Calculated properties

## As2 O2 Te1 in I4/mmm, No. 139
DFT (r2SCAN) results
unit cell volume (Z = 2): 158.6 Å³

## Ag2 Ni1 O4 Pb1 in P2/m, No. 10
hybrid DFT (HSE06) results
remark: not the ground state
unit cell volume: 112.8 Å³
number of formula units Z: 1

## As1 B1 In2 P2 in I4̄m2, No. 119
DFT-PBEsol results
unit cell volume (12 atoms): 250.0 Å³
volume per atom: 20.83 Å³

## Hf2 In3 Zr1 in Cmmm, No. 65
DFT-PBEsol results
unit cell volume: 251.5 Å³
number of atoms in the cell: 12

## YPaRh2 in P21/m
DFT (r2SCAN) results
unit cell volume: 171.1 Å³
number of atoms in the cell: 8

## Bi4 S7 Sn1 in P3̄m1, No. 164
vdW-DF2 results
unit cell volume: 346.3 Å³
number of formula units Z: 1

## Zr3Ni in Cmcm
DFT (r2SCAN) results
unit cell volume (16 atoms): 320.3 Å³

## ordered Zr₀.₂Ti₀.₈N in Immm, No. 71
DFT-PBEsol results
unit cell volume: 196.8 Å³
number of atoms in the cell: 20

## Co3 Cu2 Hf3 Sb3 Sc2 Sn2 in R3m, No. 160
DFT (r2SCAN) results
unit cell volume (hexagonal axes, 45 atoms): 846.4 Å³

## In2 Sn2 Sr3 in Immm, No. 71
DFT (r2SCAN) results
unit cell volume: 478.5 Å³
number of atoms in the cell: 14

## 1T-PtSe₂ in P3̄m1, No. 164
DFT-PBEsol results
unit cell volume: 59.41 Å³
number of atoms in the cell: 3

## MoSi2-type Zr2Pd in I4/mmm
DFT (LDA) results
remark: doubtful: the cell isn't fully relaxed
unit cell volume (6 atoms): 113.0 Å³

## Mg2Hg4MnZnTe8 in I-42m
MACE-MPA-0 (machine-learned potential) results
unit cell volume: 1121 Å³
number of formula units Z: 2

## ordered Mg₀.₅Cd₂.₅As₂ in P4̄2m, No. 111
DFT-PBE results
unit cell volume: 264.9 Å³
number of atoms in the cell: 10
volume per atom: 26.49 Å³

## Al1 Ir7 in Fm3̄m, No. 225
GFN1-xTB (tight binding) results
unit cell volume (Z = 4): 458.5 Å³

## Fe2 Nb4 Ni1 Pt1 Sn4 in I4̄, No. 82
DFT (LDA) results
unit cell volume: 422.5 Å³
number of formula units Z: 2
volume per atom: 17.60 Å³

## SmIrSi3 in I4mm
DFT (r2SCAN) results
unit cell volume: 174.1 Å³
number of formula units Z: 2

## Cl4 Cs1 Tl1 Zn1 in I4mm, No. 107
PET-MAD-S 1.6 (machine-learned potential) results
unit cell volume (Z = 2): 418.7 Å³

## rutile ZnF2 in P42/mnm
revPBE+D3 results
unit cell volume (Z = 2): 72.90 Å³
volume per atom: 12.15 Å³

## Hf3 O8 Si1 in I4̄2m, No. 121
DFT (r2SCAN) results
unit cell volume: 253.3 Å³
number of formula units Z: 2

## Ag1 Co5 Cu2 Ni4 in Cm, No. 8
DFT-PBEsol results
unit cell volume: 266.5 Å³
number of formula units Z: 2
volume per atom: 11.10 Å³

## LuTaS4 in P2/c
DFT-PBEsol results
unit cell volume: 245.8 Å³
number of formula units Z: 2

## Pt1 Si1 in P2₁3, No. 198
DFT-PBE results
unit cell volume (Z = 4): 122.3 Å³

## Na2ZnS2 in Ibam
r2SCAN+rVV10 results
unit cell volume (20 atoms): 409.8 Å³
volume per atom: 20.49 Å³

## Cd3 K1 Li1 O4 in Cm, No. 8
DFT (r2SCAN) results
unit cell volume: 270.7 Å³
number of formula units Z: 2

## Ca2 F2 Li2 Se1 Te1 in P4mm, No. 99
vdW-DF3-opt2 results
unit cell volume: 145.3 Å³
number of formula units Z: 1
volume per atom: 18.16 Å³

## MoRuN2 in P-3m1
MACE-MPA-0 (machine-learned potential) results
remark: doubtful: the cells may differ in a second way, such as a distortion that only some of them made, so their differences needn't come from the stated change
unit cell volume: 155.5 Å³
number of atoms in the cell: 16

## Bi1 Br6 Cs2 Tl1 in Fm3̄m, No. 225
DFT-PBE results
unit cell volume (Z = 4): 1769 Å³

## Ta in Im-3m
LAK results
unit cell volume (2 atoms): 37.80 Å³
volume per atom: 18.90 Å³

## Mn1 Na2 P2 Zn1 in P4̄m2, No. 115
DFT-PBE results
unit cell volume: 112.1 Å³
number of formula units Z: 1
volume per atom: 18.68 Å³

## Ag1 Fe2 Na1 S4 in Pc, No. 7
DFT (r2SCAN) results
unit cell volume: 371.4 Å³
number of atoms in the cell: 16

## Tl3Al2GaSe5Te in Cm
r2SCAN+D3(BJ) results
unit cell volume (24 atoms): 689.2 Å³